First-principles data

formula, functional, fraction of incident solar radiation absorbed by a flat surface [%], plasmonic figure of merit −ε′/ε″ at 633 nm, optical reflectance for 633 nm light [%], luminous transmittance in daylight (10 nm film) [%], polarization contrast in reflectance at 633 nm [points], ratio of the second-largest to the largest principal plasma energy
α-Ni2ThP2, r²SCAN, 49, 0.00, 43, 31, 10, 0.87